Simulation summary

At the DFT (r2SCAN) level, Sn<sub>2</sub>Ag (Fm-3m) (+0.8% (111) biaxial strain) (remark: without LO-TO splitting) shows a highest phonon wavenumber at q = 0 (without LO–TO splitting) of 117 cm-1. According to DFT (r2SCAN), B<sub>3</sub>As<sub>2</sub>Sb (Imm2) (+1.2% (010) biaxial strain) (remark: without LO-TO splitting) has a highest phonon wavenumber at q = 0 (without LO–TO splitting) of 672 cm-1. At the r²SCAN+rVV10 level, BiAgBaSe<sub>3</sub> (P2<sub>1</sub>/m) (remark: without LO-TO splitting) shows a highest phonon wavenumber at q = 0 (without LO–TO splitting) of 163 cm-1. At the DFT (r2SCAN) level, Mg<sub>2</sub>SrP<sub>2</sub>O<sub>8</sub> (R-3) (cell parameters taken from BaMg<sub>2</sub>P<sub>2</sub>O<sub>8</sub>) (remark: without LO-TO splitting) shows a highest phonon wavenumber at q = 0 (without LO–TO splitting) of 1161 cm-1.